Calculations on trigonal CsAu3S2 (space group P-3m1) with r²SCAN yield a volume of the conventional unit cell (Z = 1) of 180.3 Å³.
Calculations on orthorhombic CuGe3Te4 (space group Cmmm) with DFT-LDA yield a volume of the conventional unit cell of 377.7 Å³ and a number of atoms in the cell of 16.
With r²SCAN+rVV10, we obtain for triclinic C16H36Ag2N8O8 (space group P-1) a volume of the conventional unit cell (70 atoms) of 559.3 Å³.
With HSE, we obtain for rhombohedral Ga4B3N7 (space group R3m) a volume of the conventional unit cell (hexagonal axes) of 376.5 Å³, a number of atoms in the cell of 42 and a volume per atom of 8.964 Å³.
With GGA-PBE, we obtain for trigonal AuCuSn2 (space group P-3m1) a volume of the conventional unit cell of 85.82 Å³ and a number of atoms in the cell of 4.
With r²SCAN, we obtain for orthorhombic Ba2Nb2TeO10 (space group Pbca) a volume of the conventional unit cell of 904.2 Å³ and a number of formula units Z of 4.
Calculations on monoclinic RbAgGaF6 (space group C2) with r²SCAN yield a volume of the conventional unit cell (Z = 2) of 318.5 Å³.
With GGA-PBEsol, we obtain for monoclinic V3Cr3W2 (space group C2) (remark: doubtful: it relaxed to a cell whose proportions differ from the given one's by over 8%) a volume of the conventional unit cell (16 atoms) of 207.1 Å³ and a volume per atom of 12.94 Å³.
Calculations on rhombohedral Ta2Nb3Ge (space group R-3m) with r²SCAN yield a volume of the conventional unit cell (hexagonal axes, 18 atoms) of 320.1 Å³.
With DFT-LDA, we obtain for CdGaAlSe4 (space group I-4) a volume of the conventional unit cell of 344.0 Å³, a number of formula units Z of 2 and a volume per atom of 24.57 Å³.
Calculations on tetragonal WFe2Ni (space group P4/mmm) with DFT-LDA (remark: doubtful) yield a volume of the conventional unit cell (Z = 1) of 44.15 Å³ and a volume per atom of 11.04 Å³.
Calculations on rhombohedral Nb3WS8 (space group R3m) with rVV10 yield a volume of the conventional unit cell (hexagonal axes) of 704.9 Å³, a number of formula units Z of 3 and a volume per atom of 19.58 Å³.
Calculations on cubic BaSrAgBi (space group F-43m) with HSE yield a volume of the conventional unit cell of 563.9 Å³, a number of atoms in the cell of 16 and a volume per atom of 35.24 Å³.
With HSE, we obtain for trigonal MgCd2Zn3S6 (space group P31m) a volume of the conventional unit cell (12 atoms) of 266.4 Å³ and a volume per atom of 22.20 Å³.
With HSE, we obtain for monoclinic SrLa2TiO6 (space group C2/m) a volume of the conventional unit cell of 289.1 Å³, a number of formula units Z of 2 and a volume per atom of 14.45 Å³.
With r²SCAN, we obtain for LiAgPu2S4 (space group P2/m) a volume of the conventional unit cell of 174.3 Å³, a number of atoms in the cell of 8 and a volume per atom of 21.79 Å³.
With r²SCAN, we obtain for trigonal CsPrMgCd2S5 (space group P3m1) a volume of the conventional unit cell (Z = 1) of 275.1 Å³.
Calculations on trigonal Ti5Cu3Pt2 (space group P3m1) with EAM (force field) yield a volume of the conventional unit cell of 152.7 Å³ and a number of atoms in the cell of 10.
Calculations on half-Heusler LiZnAs (space group F-43m) with r²SCAN+rVV10 yield a volume of the conventional unit cell (Z = 4) of 203.5 Å³.
Calculations on GeS (space group C2/m) with r²SCAN+D4 yield a volume of the conventional unit cell of 382.1 Å³ and a number of formula units Z of 8.
With r²SCAN+rVV10, we obtain for orthorhombic Cu3Ga2Sb3 (space group Imm2) a volume of the conventional unit cell of 343.2 Å³ and a number of formula units Z of 2.
With r²SCAN, we obtain for cubic Co2FeAl (space group Fm-3m) a volume of the conventional unit cell of 181.2 Å³ and a number of formula units Z of 4.
Calculations on monoclinic Nb2VO7 (space group Cc) with r²SCAN+U+rVV10 yield a volume of the conventional unit cell (40 atoms) of 450.8 Å³.
Calculations on tetragonal Ca4Al2N (space group I41/amd) with r²SCAN yield a volume of the conventional unit cell of 669.2 Å³ and a number of atoms in the cell of 28.
With r²SCAN, we obtain for Mg2Zr7Pt (space group P4/mmm) a volume of the conventional unit cell of 223.7 Å³ and a number of atoms in the cell of 10.
With r²SCAN+rVV10, we obtain for monoclinic Tl3Sm2TmSe6 (space group C2/m) a volume of the conventional unit cell of 694.6 Å³ and a number of atoms in the cell of 24.
With r²SCAN, we obtain for CuFeSe2 (space group I-42d) a volume of the conventional unit cell of 337.8 Å³ and a number of atoms in the cell of 16.
Calculations on monoclinic K2Na2AcO4 (space group C2/m) with r²SCAN yield a volume of the conventional unit cell of 352.1 Å³ and a number of atoms in the cell of 18.
Calculations on orthorhombic Ag2AlSn3Ge3 (space group Cmcm) with r²SCAN yield a volume of the conventional unit cell of 1812 Å³, a number of formula units Z of 8 and a volume per atom of 25.16 Å³.
Calculations on orthorhombic K6O2ClBr (space group Cmmm) with GGA-PBEsol yield a volume of the conventional unit cell of 540.7 Å³, a number of formula units Z of 2 and a volume per atom of 27.03 Å³.
Calculations on tetragonal K2Nd2Sb2O (space group I4/mmm) with r²SCAN yield a volume of the conventional unit cell of 445.9 Å³ and a number of formula units Z of 2.
Calculations on monoclinic SnGe2Se3 (space group Cm) with GGA-PBE yield a volume of the conventional unit cell (12 atoms) of 304.9 Å³.